Computed values

When the Cr (110)/Ga2O3 (11−20) (corundum type) interface is calculated with r²SCAN+rVV10 with HSE06 band edges, the electron barrier is 0.00 eV.